| Formula | Space group | Case | Method | Anisotropic Eliashberg Tc with the r2SCAN functional (incl. SOC correction, if any) [K] |
|---|---|---|---|---|
| intermetallic Ti2RuRh | Fm-3m, cubic | spin-orbit: if heavy | anisotropic Eliashberg theory in r2SCAN | 5.9 |